Simulation summary

triclinic NiP7Zn4 (P1, triclinic), pair in the middle configuration by PET-OMat-S (machine-learned potential) → E_int of the pair (< 0 for attraction) -0.287 eV